Calculated properties

## TiTa3Si2 in Fmm2
HSE06 hybrid DFT results
formation energy: -0.71 eV per atom

## C8H6O2N2S4 in P-1
r2SCAN+rVV10 results
formation energy: -0.15 eV per atom

## CdO in I4/mcm
r2SCAN meta-GGA results
formation energy: -1.15 eV per atom
experiment: CdO (monteponite, Fm-3m): formation enthalpy -61.7 kcal/mol (298 K)

## NaPbFeO4 in Pmc2_1
r2SCAN+U results
formation energy: -1.48 eV per atom

## Ag2CdSiS4 in I-42m
HSEsol results
formation energy: -0.56 eV per atom

## Sc2O in P-3m1
r2SCAN+rVV10 results
remark: doubtful: it includes the strain energy of another functional's geometry
formation energy: -2.17 eV per atom

## Na2Au2UTe4 in C2/m
r2SCAN+rVV10 results
formation energy: -0.73 eV per atom

## CoTi2O2(PO4)2 in P2_1/c
r2SCAN+U results
formation energy: -2.72 eV per atom